hexagonal TlYI₄ (P6̄2m) was studied in r2SCAN, where its D_calc equals 5.11 g cm⁻³, its decomposition energy (negative if stable) equals 4 meV atom⁻¹ and its cohesive energy (E_coh) equals 3.22 eV per atom.